1. L12 YPt3: PET-MAD (a learned potential that was trained on r2SCAN), at its own relaxed structure and not DFT's unit-cell volume (4 atoms) 69.24 Å³, volume per atom 17.31 Å³
2. Hf (space group Im-3m): GGA-PBE conventional cell volume (2 atoms) 44.38 Å³, volume per atom 22.19 Å³